[r2SCAN] ScMg2In [Cmcm]: unscreened plasma energy of free electrons = 3.71 eV, least unscreened plasma energy over polarisations = 3.33 eV, lowest plasmon = 12.22 eV, plasmonic quality −ε1/ε2 at 633 nm = 0.26, sunlight absorbed by an opaque piece = 42 %, daylight through a 10 nm film = 24 %
[r2SCAN+rVV10] Y5Sb4Te [I4/m]: unscreened plasma energy of free electrons = 3.27 eV, lowest plasmon = 0.88 eV, width of clear window above plasmon = 0.12 eV, sunlight absorbed by an opaque piece = 62 %, daylight through a 10 nm film = 36 %, width of hyperbolic range = 0.00 eV
[r2SCAN] SrYIn [P4/nmm]: unscreened plasma energy of free electrons = 1.76 eV, least unscreened plasma energy over polarisations = 1.63 eV, lowest plasmon = 10.67 eV, sunlight absorbed by an opaque piece = 53 %, daylight through a 10 nm film = 33 %, width of hyperbolic range = 0.00 eV
[r2SCAN] Mn2Ni9As [P4/mmm]: unscreened plasma energy of free electrons = 4.31 eV, least unscreened plasma energy over polarisations = 4.09 eV, lowest plasmon = 13.33 eV, plasmonic quality −ε1/ε2 at 633 nm = 0.16, sunlight absorbed by an opaque piece = 37 %, daylight through a 10 nm film = 17 %
[r2SCAN+rVV10] La2PBr2 [P-3m1]: unscreened plasma energy of free electrons = 2.87 eV, least unscreened plasma energy over polarisations = 0.47 eV, lowest plasmon = 1.41 eV, interband onset = 1.75 eV, width of clear window above plasmon = 0.34 eV, sunlight absorbed by an opaque piece = 69 %
[r2SCAN] Ni5Si2 [C2/c]: unscreened plasma energy of free electrons = 3.78 eV, least unscreened plasma energy over polarisations = 3.27 eV, lowest plasmon = 19.47 eV, plasmonic quality −ε1/ε2 at 633 nm = 0.30, sunlight absorbed by an opaque piece = 40 %, daylight through a 10 nm film = 32 %
[r2SCAN] HoPt2Si2 [P4/nmm]: unscreened plasma energy of free electrons = 5.11 eV, least unscreened plasma energy over polarisations = 4.13 eV, lowest plasmon = 18.80 eV, plasmonic quality −ε1/ε2 at 633 nm = 0.21, sunlight absorbed by an opaque piece = 44 %, daylight through a 10 nm film = 40 %
[r2SCAN] Ba2Pt4InSn3 [P-4m2]: unscreened plasma energy of free electrons = 4.11 eV, least unscreened plasma energy over polarisations = 3.23 eV, lowest plasmon = 11.59 eV, plasmonic quality −ε1/ε2 at 633 nm = 0.51, sunlight absorbed by an opaque piece = 38 %, daylight through a 10 nm film = 35 %
[r2SCAN] CaRh3 [C2/m]: unscreened plasma energy of free electrons = 3.18 eV, least unscreened plasma energy over polarisations = 2.16 eV, lowest plasmon = 9.85 eV, plasmonic quality −ε1/ε2 at 633 nm = 0.55, sunlight absorbed by an opaque piece = 30 %, daylight through a 10 nm film = 18 %
[r2SCAN] ScMgZn [P6_3/mmc]: unscreened plasma energy of free electrons = 4.46 eV, least unscreened plasma energy over polarisations = 4.16 eV, lowest plasmon = 13.03 eV, sunlight absorbed by an opaque piece = 43 %, daylight through a 10 nm film = 28 %, width of hyperbolic range = 0.00 eV
[r2SCAN] Ti2Ta4Nb [P-1]: unscreened plasma energy of free electrons = 4.62 eV, least unscreened plasma energy over polarisations = 4.47 eV, lowest plasmon = 20.38 eV, plasmonic quality −ε1/ε2 at 633 nm = 0.37, sunlight absorbed by an opaque piece = 34 %, daylight through a 10 nm film = 31 %
[r2SCAN] Ca3Ag8Zn [R3m]: unscreened plasma energy of free electrons = 4.52 eV, least unscreened plasma energy over polarisations = 4.06 eV, lowest plasmon = 9.12 eV, plasmonic quality −ε1/ε2 at 633 nm = 1.9, sunlight absorbed by an opaque piece = 22 %, daylight through a 10 nm film = 47 %
[r2SCAN] La2Cu2AsO2Se [P4mm]: unscreened plasma energy of free electrons = 2.45 eV, least unscreened plasma energy over polarisations = 0.36 eV, lowest plasmon = 14.27 eV, sunlight absorbed by an opaque piece = 71 %, daylight through a 10 nm film = 78 %, width of hyperbolic range = 0.83 eV
[r2SCAN] NiIr2Sn4 [R-3m]: unscreened plasma energy of free electrons = 5.14 eV, least unscreened plasma energy over polarisations = 2.73 eV, lowest plasmon = 15.72 eV, plasmonic quality −ε1/ε2 at 633 nm = 0.02, sunlight absorbed by an opaque piece = 41 %, daylight through a 10 nm film = 28 %
[r2SCAN] Nb5Ga13 [Cmmm]: unscreened plasma energy of free electrons = 2.84 eV, least unscreened plasma energy over polarisations = 2.06 eV, lowest plasmon = 16.22 eV, sunlight absorbed by an opaque piece = 51 %, daylight through a 10 nm film = 21 %, width of hyperbolic range = 0.00 eV
[r2SCAN] NdRe2 [P6_3/mmc]: unscreened plasma energy of free electrons = 3.64 eV, lowest plasmon = 15.93 eV, plasmonic quality −ε1/ε2 at 633 nm = 0.17, sunlight absorbed by an opaque piece = 34 %, daylight through a 10 nm film = 16 %, width of hyperbolic range = 0.00 eV
[r2SCAN+rVV10] HgBiSb [I4mm]: unscreened plasma energy of free electrons = 7.90 eV, least unscreened plasma energy over polarisations = 5.04 eV, lowest plasmon = 12.67 eV, plasmonic quality −ε1/ε2 at 633 nm = 0.66, sunlight absorbed by an opaque piece = 20 %, daylight through a 10 nm film = 18 %
[r2SCAN] LaNiCuGa5 [Imm2]: unscreened plasma energy of free electrons = 4.65 eV, least unscreened plasma energy over polarisations = 4.13 eV, lowest plasmon = 13.88 eV, plasmonic quality −ε1/ε2 at 633 nm = 0.15, sunlight absorbed by an opaque piece = 38 %, daylight through a 10 nm film = 18 %
[r2SCAN] Ti3Nb2Ge3 [P63/mcm]: unscreened plasma energy of free electrons = 2.62 eV, least unscreened plasma energy over polarisations = 1.85 eV, lowest plasmon = 19.02 eV, sunlight absorbed by an opaque piece = 44 %, daylight through a 10 nm film = 24 %, width of hyperbolic range = 0.00 eV
[r2SCAN] Sr3Cu11 [Immm]: unscreened plasma energy of free electrons = 4.57 eV, least unscreened plasma energy over polarisations = 3.25 eV, lowest plasmon = 7.16 eV, plasmonic quality −ε1/ε2 at 633 nm = 0.76, sunlight absorbed by an opaque piece = 33 %, daylight through a 10 nm film = 38 %
[r2SCAN+U] Tl2Ni2O5 [P4/mmm]: unscreened plasma energy of free electrons = 3.69 eV, least unscreened plasma energy over polarisations = 0.97 eV, sunlight absorbed by an opaque piece = 64 %, daylight through a 10 nm film = 69 %, width of hyperbolic range = 0.76 eV, mean interband ε2 from 800 to 2500 nm = 3.7
[r2SCAN] Ba3Mg4Zn4 [Immm]: unscreened plasma energy of free electrons = 3.25 eV, least unscreened plasma energy over polarisations = 2.95 eV, lowest plasmon = 9.86 eV, plasmonic quality −ε1/ε2 at 633 nm = 0.59, sunlight absorbed by an opaque piece = 32 %, daylight through a 10 nm film = 26 %
[r2SCAN] BaAuZn2 [R3m]: unscreened plasma energy of free electrons = 5.03 eV, least unscreened plasma energy over polarisations = 2.80 eV, lowest plasmon = 7.57 eV, plasmonic quality −ε1/ε2 at 633 nm = 0.96, sunlight absorbed by an opaque piece = 37 %, daylight through a 10 nm film = 48 %
[r2SCAN] SrZn4Si2 [Cmmm]: unscreened plasma energy of free electrons = 5.43 eV, least unscreened plasma energy over polarisations = 4.79 eV, lowest plasmon = 13.22 eV, sunlight absorbed by an opaque piece = 41 %, daylight through a 10 nm film = 14 %, width of hyperbolic range = 0.00 eV